Simulation summary

Crystal, Space group, Case, Method, Average volume per atom [Å3/atom]
Rb2Dy2US6, C2/m, -, r²SCAN+rVV10, 29.4
MgNi2Si2, I4/mmm, -, TM, 13.6
LaAuGa, Imm2, -, r²SCAN, 23.2
CaInAlCl2F4, C2, -, DFT-LDA, 18.7
Ba2ZnIn4Ga3, P-4m2, -, r²SCAN, 26.0
Mg2CdZn3O6, P3m1, +0.8% biaxial strain in the (10-10) plane, MACE-MPA-0 (machine-learned potential), 10.6
Ti2NiZn, P4mm, -, r²SCAN, 14.2
Sr3IrSn3, C2/m, -, r²SCAN, 30.3